DFT results

Compound; Space group; Method; Result
ScAg4; I4/m; PBEsol; "unit cell volume 171.8 Å³; number of formula units Z 2"
chalcopyrite-type zinc germanium phosphide; -; CHGNet 0.3.0 (machine-learned potential); unit cell volume (16 atoms) 328.3 Å³